First-principles data

MACE-MPA-0 (machine-learned potential) predicts that cubic ScRhS (space group F-43m) has a unit cell volume (Z = 4) of 217.6 Å³ and a volume per atom of 18.14 Å³. DFT-r2SCAN gives rhombohedral BeCd3S2Se2 (space group R3m) a conventional cell volume (hexagonal axes) of 578.8 Å³ and a number of formula units Z of 3. DFT-PBE gives rhombohedral YAlN2 (space group R-3m) a cell volume (hexagonal axes) of 139.6 Å³ and a number of formula units Z of 3. DFT-PBEsol gives monoclinic MgPb2Sn3Te6 (space group C2/m) a unit-cell volume of 748.0 Å³, a number of formula units Z of 2 and a volume per atom of 31.17 Å³. DFT-r2SCAN gives monoclinic ScPdAu4 (space group C2/m) a unit-cell volume of 206.9 Å³, a number of atoms in the cell of 12 and a volume per atom of 17.25 Å³. DFT-r2SCAN predicts that orthorhombic La5In2Ga (space group Pbam) has a unit-cell volume of 509.6 Å³ and a number of atoms in the cell of 16. GFN1-xTB (tight binding) predicts that rhombohedral Al3GaBAs5 (space group R3m) has a volume of the conventional unit cell (hexagonal axes, 30 atoms) of 623.4 Å³. revTPSS gives rhombohedral SnPbGe2 (space group R3m) a unit cell volume (hexagonal axes) of 366.9 Å³ and a number of atoms in the cell of 12. r2SCAN+D4 gives orthorhombic NbSe5 (space group Cmcm) a volume of the unit cell of 604.8 Å³, a number of atoms in the cell of 24 and a volume per atom of 25.20 Å³. DFT-r2SCAN gives tetragonal Zr3Pd12Hg (space group P4/mmm) a conventional cell volume (Z = 1) of 257.0 Å³. DFT-PBEsol predicts that SnHg3S4 (space group P-43m) has a volume of the unit cell (8 atoms) of 216.5 Å³ and a volume per atom of 27.07 Å³. r2SCAN+rVV10 predicts that rhombohedral TlBiS2 (space group R-3m) has a unit cell volume (hexagonal axes) of 321.7 Å³ and a number of formula units Z of 3.